Calculated properties

FeCo2NiB2 (Fmm2) by PBEsol => cell volume V (24 atoms) 203.9 Å³
HgCdSe2 (P3m1) by Stillinger-Weber (force field) => volume of the unit cell 111.7 Å³, number of formula units Z 1, volume per atom 27.92 Å³
vacancy-ordered double perovskite cesium hexachloroplatinate (Fm-3m) by r²SCAN => cell volume (Z = 4) 1105 Å³
WPBr (R3m) by PBE+D3(BJ) => volume of the unit cell (hexagonal axes, 9 atoms) 165.4 Å³
Ca2ZnP2 (Ibam) by r²SCAN => cell volume V 438.8 Å³, number of formula units Z 4
Cs2K2OsO4 (C2/m) by PBEsol => unit cell volume 387.6 Å³, number of formula units Z 2, volume per atom 21.53 Å³
NaFeAs2O7 (C2) by r2SCAN+U => unit cell volume (Z = 2) 270.2 Å³
LiBeTaO4 (I-4) by PBE => unit cell volume 174.4 Å³, number of atoms in the cell 14
cubic SrMoO3 (Pm-3m) by PET-MAD-S 1.6 (machine-learned potential) => cell volume V (5 atoms) 62.59 Å³
half-Heusler YPdSb by r2SCAN+rVV10 => unit cell volume 280.8 Å³, number of atoms in the cell 12, volume per atom 23.40 Å³
V6IrGa (Pm-3) by PET-OMat-S (machine-learned potential) => volume of the conventional unit cell 109.4 Å³, number of formula units Z 1, volume per atom 13.68 Å³
NiCo2PtAl2 (P-4m2) by SevenNet-0 (machine-learned potential) (remark: doubtful: it relaxed to a cell whose proportions differ from the given one's by over 8%) => unit-cell volume 186.9 Å³, number of atoms in the cell 12
Ti3CN2 (Immm) by PBEsol => conventional cell volume (Z = 2) 113.9 Å³
LiAmW2O8 (P2/c) by r²SCAN => cell volume V (24 atoms) 307.7 Å³
Sc2Pt2Al (Immm) by r²SCAN => volume of the conventional unit cell 182.2 Å³, number of atoms in the cell 10
perovskite LaZrO2N by r2SCAN+rVV10 => conventional cell volume (20 atoms) 279.4 Å³
Zr3In (Pm-3n) by PET-OMAD-S (machine-learned potential) => unit-cell volume 173.0 Å³, number of atoms in the cell 8, volume per atom 21.63 Å³
21H-silicon carbide by SevenNet-0 (machine-learned potential) => unit cell volume 440.8 Å³, number of atoms in the cell 42
Na3RuO3 (Cmcm) by r²SCAN => unit cell volume 403.2 Å³, number of formula units Z 4, volume per atom 14.40 Å³
Ti3NbSi4 (Pmmm) by LDA => volume of the conventional unit cell (Z = 1) 113.6 Å³, volume per atom 14.20 Å³
Lu2ZrN3 (P-3m1) by HSE06 => unit cell volume 76.70 Å³, number of formula units Z 1
Nb3Zr2W3 (Immm) by PBEsol => unit-cell volume (16 atoms) 281.6 Å³
LuNi4Ga (F-43m) by r²SCAN => unit cell volume 313.4 Å³, number of atoms in the cell 24
NaLiSrBr4 (Cm) by WC => unit-cell volume 431.6 Å³, number of formula units Z 2
CoCu8 (I4/mmm) by EAM (force field) => unit cell volume 211.5 Å³, number of formula units Z 2
SrHg(SCN)4 (I222) by r²SCAN => volume of the unit cell 614.0 Å³, number of atoms in the cell 28
NaAsSeTe (P3m1) by PBEsol => unit cell volume (Z = 1) 132.1 Å³
AuGaTe2 (I-42d) by r²SCAN => unit cell volume 481.1 Å³, number of atoms in the cell 16, volume per atom 30.07 Å³
UCu2Sn2 (P4/nmm) by PET-OMat-S (machine-learned potential) => unit cell volume 206.0 Å³, number of formula units Z 2, volume per atom 20.60 Å³
Sr2LaO3 (I4/mmm) by r²SCAN => cell volume 205.3 Å³, number of atoms in the cell 12
AgAuSn (I4mm) by PBEsol => unit cell volume 115.6 Å³, number of atoms in the cell 6
MgPd5AlGa (I4mm) by MS0 => volume of the conventional unit cell (Z = 2) 232.1 Å³